Computed values

Crystal  Space group  Method  Remark  Result
CsTlHI3  Cmcm  r2SCAN+rVV10  -  formation energy relative to the convex hull 80 meV per atom; cohesive energy per atom 2.42 eV per atom; density 4.59 g/cm3; SOC-corrected formation energy -0.744 eV per atom
Ca2Ba2As2O  I4/mmm, No. 139  r2SCAN+rVV10  -  formation energy relative to the convex hull 0.0 meV per atom; cohesive energy per atom 4.55 eV per atom; density 4.65 g/cm3
YbGeBr4  P2/m, No. 10  r2SCAN+rVV10  -  formation energy relative to the convex hull 68 meV per atom; cohesive energy per atom 3.41 eV per atom; density 5.16 g/cm3; SOC-corrected formation energy -1.352 eV per atom
VPaSiO6  P312, No. 149  r2SCAN  -  formation energy relative to the convex hull 95 meV per atom; cohesive energy per atom 6.80 eV per atom; density 6.82 g/cm3; SOC-corrected formation energy -3.172 eV per atom
GaNi2Na3O6  C2/m, No. 12  r2SCAN+U  -  formation energy relative to the convex hull 9 meV per atom; density 4.89 g/cm3
Na2PbC2O6  R-3, No. 148  r2SCAN  -  formation energy relative to the convex hull 27 meV per atom; cohesive energy per atom 5.06 eV per atom; density 4.34 g/cm3; SOC-corrected formation energy -1.644 eV per atom
RbNaCa2Cl6  R3  r2SCAN+rVV10  -  formation energy relative to the convex hull 33 meV per atom; cohesive energy per atom 3.99 eV per atom; density 2.36 g/cm3
C24H36N10Ni  P-1  r2SCAN+rVV10  -  formation energy relative to the convex hull 159 meV per atom; cohesive energy per atom 4.61 eV per atom; density 1.44 g/cm3
Hf4BiEu3O14  R-3m, No. 166  r2SCAN  -  formation energy relative to the convex hull 13 meV per atom; cohesive energy per atom 6.68 eV per atom; density 8.95 g/cm3; SOC-corrected formation energy -3.302 eV per atom
AmSiBO5  P31, No. 144  r2SCAN  One compound that might be among its lowest competing phases, Am3Si2O7(BO3) (structure by analogy, space group Pbca, with 128 atoms in its primitive cell), went uncalculated, so the energy above the hull may be too low  formation energy relative to the convex hull 0.0 meV per atom
UCm3O7  Cmcm, No. 63  r2SCAN+U  -  formation energy relative to the convex hull 0.0 meV per atom; density 10.8 g/cm3; total magnetization 0.00 μB per formula unit
Ca3O2(SO4)  Cmc21  r2SCAN  -  formation energy relative to the convex hull 124 meV per atom; cohesive energy per atom 5.22 eV per atom; density 2.83 g/cm3
PuMg2Cs3Br9  P-3m1, No. 164  r2SCAN+U  -  formation energy relative to the convex hull 28 meV per atom; density 4.53 g/cm3
MnAs4S7  C2/m  r2SCAN+rVV10  -  formation energy relative to the convex hull 66 meV per atom; cohesive energy per atom 3.36 eV per atom; density 3.85 g/cm3
FrRbCu2Po2  Cm  r2SCAN+rVV10  -  formation energy relative to the convex hull 86 meV per atom; density 6.61 g/cm3; SOC-corrected formation energy -0.448 eV per atom; Fermi-level DOS including spin-orbit effects 0.002 per eV per atom
Tl2NpPuS4  P2/m  r2SCAN+rVV10  -  formation energy relative to the convex hull 0.0 meV per atom; cohesive energy per atom 4.71 eV per atom; density 7.82 g/cm3; SOC-corrected formation energy -1.419 eV per atom
U3MgBa4O12  C2/m, No. 12  r2SCAN+U  -  formation energy relative to the convex hull 18 meV per atom; density 7.55 g/cm3
FeNiCl5  C2/c, No. 15  r2SCAN+U+rVV10  -  formation energy relative to the convex hull 92 meV per atom; density 2.92 g/cm3
Rh5V4As5  I-4, No. 82  r2SCAN  -  formation energy relative to the convex hull 79 meV per atom; cohesive energy per atom 4.83 eV per atom; density 7.68 g/cm3
C2H7N7O3  Fdd2, No. 43  r2SCAN+rVV10  -  formation energy relative to the convex hull 459 meV per atom; cohesive energy per atom 4.01 eV per atom; density 1.58 g/cm3
AlTlCl4  Pnma, No. 62  r2SCAN+rVV10  -  formation energy relative to the convex hull 0.0 meV per atom; cohesive energy per atom 3.59 eV per atom; density 3.67 g/cm3; SOC-corrected formation energy -1.669 eV per atom
Mo2Hg2O7  P2/c, No. 13  r2SCAN  -  formation energy relative to the convex hull 0.0 meV per atom; cohesive energy per atom 4.55 eV per atom; density 6.98 g/cm3; SOC-corrected formation energy -1.631 eV per atom
WTaAgO6  R3, No. 146  r2SCAN  -  formation energy relative to the convex hull 26 meV per atom; cohesive energy per atom 6.23 eV per atom; density 8.14 g/cm3; SOC-corrected formation energy -2.239 eV per atom
SnFeBi2O6  P21/c, No. 14  r2SCAN+U  -  formation energy relative to the convex hull 63 meV per atom; density 8.77 g/cm3; SOC-corrected formation energy -1.444 eV per atom
K3CoO3  P63/m  r2SCAN+U  -  formation energy relative to the convex hull 13 meV per atom; density 2.66 g/cm3
C16H8F6O6S2  P-1, No. 2  r2SCAN+rVV10  -  formation energy relative to the convex hull 304 meV per atom; cohesive energy per atom 5.08 eV per atom; density 1.90 g/cm3
(NH4)2VOF4·H2O  P21/c, No. 14  r2SCAN+U+rVV10  -  formation energy relative to the convex hull 8 meV per atom; density 2.05 g/cm3
CdCuLi2Cl6  C2/c, No. 15  r2SCAN+U  -  formation energy relative to the convex hull 49 meV per atom; density 3.02 g/cm3
URb2Br2Cl4  C2/m, No. 12  r2SCAN+U  -  formation energy relative to the convex hull 3 meV per atom; density 3.78 g/cm3
SrVP2O8  P-1, No. 2  r2SCAN+U  -  formation energy relative to the convex hull 116 meV per atom; density 3.38 g/cm3
CaIn2Te4  I422  r2SCAN+rVV10  -  formation energy relative to the convex hull 65 meV per atom; cohesive energy per atom 3.29 eV per atom; density 5.49 g/cm3; SOC-corrected formation energy -0.780 eV per atom
C17H21N  P-1, No. 2  r2SCAN+rVV10  -  formation energy relative to the convex hull 132 meV per atom; cohesive energy per atom 4.80 eV per atom; density 1.25 g/cm3